| Formula | Space group | System | Method | Result |
|---|---|---|---|---|
| NiRhGa$_2$ | P4/mmm | - | r²SCAN | number of electrons in occupied 4p states per Ga atom 2.2; barycentre of the filled part of the Ga 4p band referenced to the Fermi energy -4.84 eV |
| trigonal CaO$_2$H$_2$(0001)/cubic SrF$_2$(111) heterointerface | - | - | r2SCAN+rVV10 with HSE06 band edges | VBM of CaO$_2$H$_2$ relative to SrF$_2$ 2.43 eV; CBM of CaO$_2$H$_2$ relative to SrF$_2$ -0.501 eV |
| Ca$_2$RhIr$_3$Sn$_4$ | P-4m2 | - | r²SCAN | mean Bader charge on calcium atoms 1.47 e; mean Bader charge on rhodium atoms -0.71 e; mean Bader charge on iridium atoms -1.42 e; mean Bader charge on tin atoms 0.50 e |
| Ta$_4$NiB | P4/nbm | (102) slab, spin-paired calculation | r²SCAN | surface energy γ 3.03 J/m2 |
| Ba3Si6O12N2 | P-3 | holes | r2SCAN + SOC | Seebeck coefficient at 600 K and a carrier concentration of 1e+18 cm⁻³ 758 uV/K; Seebeck coefficient at 600 K and a carrier concentration of 1e+19 cm⁻³ 560 uV/K; Seebeck coefficient at 600 K and a carrier concentration of 1e+20 cm⁻³ 363 uV/K; Seebeck coefficient at 600 K and a carrier concentration of 1e+21 cm⁻³ 170 uV/K |
| WRuCo$_2$ | P4/mmm | - | r²SCAN | lattice parameter along the a axis 3.645 Å; unit-cell parameter c 3.692 Å |
| hafnium triselenide | P2$_1$/m | under uniaxial strain of +1.5% in the [010] direction | r2SCAN+D3(BJ) | average volume per atom 23.6 A^3/atom |
| Ti$_2$Co$_3$Ga | P-3m1 | - | r²SCAN | number of electrons in occupied 3d states per Ti atom 2.9; barycentre of the filled part of the Ti 3d band referenced to the Fermi energy -2.36 eV; number of electrons in occupied 3d states per Co atom 7.9; barycentre of the filled part of the Co 3d band referenced to the Fermi energy -2.18 eV; number of electrons in occupied 4s states per Ga atom 1.2; barycentre of the filled part of the Ga 4s band referenced to the Fermi energy -7.55 eV |